Calculations on La6GeN4 in Cmcm with DFT-HSE06 yield a max abs(m) in La atomic spheres of 0.10 μB. Calculations on cubic Bi₃AgBa₄O₁₂ in Im3̄m with DFT-r2SCAN (remark: has imaginary modes; without LO-TO splitting) yield a maximum zone-center phonon frequency (no LO-TO splitting) of 569 cm⁻¹.